[r2SCAN] ZrTiZnAl [P4mm]: magnetisation = 0.17 T, spin polarisation at Fermi level = 14 %
[r²SCAN+rVV10] Bi3Te4 [R-3m]: nearest neighbours (Bi–Te) = 3.07 Å
[r2SCAN] Pd₆YSi₄ [No. 187] (remark: metallic, and in good metals electrons carry most of the heat): bulk over shear modulus = 3.03, longitudinal sound speed = 5.47 km/s, transverse sound speed = 2.62 km/s, mean sound speed = 2.94 km/s, Debye temperature = 353 K, minimum lattice thermal conductivity = 0.97 W/(m K)
[r2SCAN] TiTa3Ge2C2 [P3m1]: mean Bader charge (Ti) = 1.53 e, mean Bader charge (Ta) = 1.48 e, mean Bader charge (Ge) = -0.98 e, mean Bader charge (C) = -2.01 e
[r2SCAN] Au₄AgMg₂La [No. 166]: electrons per atom (filled shells, Au 5d) = 9.7, band centre from the Fermi level (filled shells, Au 5d) = -4.80 eV
[r2SCAN] Ir₅TaTi₆ [No. 71]: wavelength (dip in reflectance) = 410 nm, reflectance (dip in reflectance) = 50 %
[HSE06] TiCa₂O₄ [No. 62]: calculated least direct gap = 6.00 eV, calculated band gap with spin-orbit coupling = 5.83 eV
[r²SCAN with HSE06 band edges] Ca3Ge2As4 [P21/c], O on As's site, site 4e at 0.0 0.56 0.75, in the growth that favours it most: formation energy with Fermi level at valence band top (charge +1) = 1.27 eV, formation energy with Fermi level at valence band top (charge -1) = 2.36 eV